First-principles data

Crystal & Space group & Case & Method & ZT_max (n-type, T = 600 K, κ$_{ph}$ scaled from 300 K) \\
\hline
NaAlBiSb$_{3}$ & No. 62 & temperature: 300 & derived from AMSET without the carriers' screening of phonons (r2SCAN's bands fitted to HSE06's, with spin-orbit coupling), and from the phonons' Boltzmann equation (r2SCAN+rVV10) & 1.36 \\
stannite Cu$_{2}$ZnSiTe$_{4}$ & - & temperature: 300 & derived from AMSET without the carriers' screening of phonons (r2SCAN's bands fitted to HSE06's, with spin-orbit coupling), and from the phonons' Boltzmann equation (r2SCAN) & 0.31 \\